Simulation summary

[DFT (PBEsol)] Cu3AsSe4 in P-43m: cell volume V (Z = 1) = 168.6 Å³, volume per atom = 21.08 Å³
[hybrid DFT (HSE06)] Sr2PdO3 in Immm: cell volume V = 180.2 Å³, number of atoms in the cell = 12
[DFT (PBEsol)] wurtzite ZnO: cell volume V (Z = 2) = 47.19 Å³
[PET-OMat-S (machine-learned potential)] AuAg2Sn2 in I4mm: cell volume V (Z = 2) = 216.6 Å³